Calculated properties

Q: What does GW (G0W0 from r2SCAN) give for Sr3Ga3Ge2NbO14 (space group P321)?
A: The computed Eg is 5.9 eV.

Q: What does DFT (r2SCAN) give for K2Ag2SeTe (space group P-6m2) (remark: doubtful)?
A: The c-axis lattice parameter is 9.353 Å.

Q: What does r2SCAN+rVV10 give for the (100) face of B3 MgSe (outermost layer a half layer of Mg, subsurface Se)?
A: The surface energy per unit area is 0.9 J/m^2.

Task: estimate the r2SCAN+rVV10 result for CaYbSbI (space group R3m).
Answer: reflectivity for light of wavelength 450 nm 28 %, reflectivity for light of wavelength 550 nm 28 %, reflectivity for light of wavelength 633 nm 26 % and reflectivity for light of wavelength 650 nm 25 %